* tetragonal Ba2RhZn3Ge4 [P-4m2]: r2SCAN nearest-neighbour Rh–Ge distance 2.55 angstrom, nearest-neighbour Zn–Ge distance 2.55 angstrom, nearest-neighbour Ba–Rh distance 3.43 angstrom
* hexagonal Tb3Ni7B2 [P63/mmc]: r2SCAN nearest-neighbour Ni–B distance 2.03 angstrom, Ni–Ni nearest-neighbor distance 2.51 angstrom, nearest-neighbour Tb–Ni distance 2.90 angstrom
* Ra2ZnP2 [Ibam]: r2SCAN+rVV10 nearest-neighbour Zn–P distance 2.51 angstrom, nearest-neighbour Ra–Zn distance 3.28 angstrom
* RhPt5 [C2/m]: r2SCAN Pt–Pt nearest-neighbor distance 2.75 angstrom, nearest-neighbour Rh–Pt distance 2.75 angstrom
* monoclinic Ag5Ga4Sn [C2/m]: r2SCAN nearest-neighbour Ag–Ga distance 2.70 angstrom, nearest-neighbour Ga–Sn distance 2.84 angstrom
* tetragonal ScZrIr6 [P4/mmm]: r2SCAN Ir–Ir nearest-neighbor distance 2.77 angstrom, nearest-neighbour Sc–Ir distance 2.77 angstrom, nearest-neighbour Zr–Ir distance 2.79 angstrom
* monoclinic Y4C7 [P21/c]: r2SCAN C–C nearest-neighbor distance 1.30 angstrom, nearest-neighbour Y–C distance 2.40 angstrom
* BaSrGa4 [Immm]: r2SCAN Ga–Ga nearest-neighbor distance 2.52 angstrom, nearest-neighbour Sr–Ga distance 3.53 angstrom, nearest-neighbour Ba–Ga distance 3.54 angstrom